First-principles data

PBE+U predicts that Ba2HfCrO6 (space group #139) has a unit cell volume (Z = 2) of 270.2 Å³.
r²SCAN predicts that spinel Sn3N4 (space group Fd-3m) has a unit cell volume of 738.1 Å³ and a number of atoms in the cell of 56.
GGA-PBEsol gives KSe3Br (space group #160) a unit cell volume (hexagonal axes, Z = 3) of 494.1 Å³ and a volume per atom of 32.94 Å³.
AM05 gives Sr2AlVO6 (space group #225) a volume of the conventional unit cell (Z = 4) of 436.7 Å³.
GGA-PBEsol gives MgHf2In (space group #12) a volume of the unit cell of 165.5 Å³, a number of formula units Z of 2 and a volume per atom of 20.68 Å³.
SCAN predicts that ZrMnGe (space group #139) (remark: doubtful) has a volume of the conventional unit cell (Z = 4) of 197.0 Å³.
GGA-PBEsol predicts that ZrNb3C4 (space group #166) has a cell volume V (hexagonal axes) of 273.5 Å³ and a number of atoms in the cell of 24.
r2SCAN+rVV10 gives Ba2ScPaS6 (space group #14) a unit cell volume (Z = 2) of 521.0 Å³ and a volume per atom of 26.05 Å³.
GGA-PBEsol gives Ba2HfTiO6 (space group #225) a unit cell volume of 537.9 Å³ and a number of formula units Z of 4.
PBE+U gives RbCd4VO7 (space group #186) a volume of the unit cell of 401.7 Å³ and a number of atoms in the cell of 26.
rev-vdW-DF2 predicts that PdPtH6 (space group R-3) has a cell volume (hexagonal axes, 24 atoms) of 204.9 Å³.
DFT-LDA gives CaGeN2 (space group I-42d) a unit cell volume of 201.9 Å³ and a number of atoms in the cell of 16.
r²SCAN predicts that TaRhZn (space group #129) has a unit cell volume of 90.42 Å³ and a number of formula units Z of 2.
TPSS predicts that CsCl-type YCu has a cell volume V of 41.00 Å³ and a number of atoms in the cell of 2.
DFT-LDA gives Cu2ZnGeTe4 (space group I-42m) a unit-cell volume of 409.7 Å³ and a number of atoms in the cell of 16.
r²SCAN gives Ta2Mn (space group #139) a unit cell volume (Z = 2) of 92.94 Å³.